Calculated properties

Q: What does r2SCAN meta-GGA give for Sc2TeS2 (space group Fdd2) (remark: another defect is cheaper)?
A: The E$_{form}$ of the lowest-energy stoichiometric antisite pair is 6.41 eV.

Q: What does r2SCAN meta-GGA give for ZrTaZn$_6$ (space group P4/mmm)?
A: The E$_{form}$ of the lowest-energy stoichiometric antisite pair is 0.04 eV.

Task: estimate the r²SCAN+rVV10 result for Tb$_4$As$_2$Se$_3$ (space group Cm) (elements: metals) (remark: another defect is cheaper).
Answer: E$_{form}$ of the lowest-energy stoichiometric antisite pair 4.95 eV

Q: What does r²SCAN+rVV10 give for PbHo5Te5 (space group C2/m)?
A: The E$_{form}$ of the lowest-energy stoichiometric antisite pair is 0.87 eV.

Q: What does r2SCAN meta-GGA give for In$_2$SnTe (space group I$\bar{4}$2d)?
A: The E$_{form}$ of the lowest-energy stoichiometric antisite pair is 0.48 eV.

Q: What does r²SCAN+rVV10 give for ScInTe$_3$ (space group R3m) (elements: metals)?
A: The E$_{form}$ of the lowest-energy stoichiometric antisite pair is 1.28 eV.

Task: estimate the r2SCAN meta-GGA result for wurtzite indium monoarsenide (space group P6$_3$mc) (elements: metals).
Answer: E$_{form}$ of the lowest-energy stoichiometric antisite pair 2.70 eV

Q: What does r2SCAN meta-GGA give for ScNiGa5 (space group P4/mmm)?
A: The E$_{form}$ of the lowest-energy stoichiometric antisite pair is 1.57 eV.

Task: estimate the r2SCAN meta-GGA result for Zn$_2$AuScO$_4$ (space group P$\bar{3}$m1) (elements: metals).
Answer: E$_{form}$ of the lowest-energy stoichiometric antisite pair 1.10 eV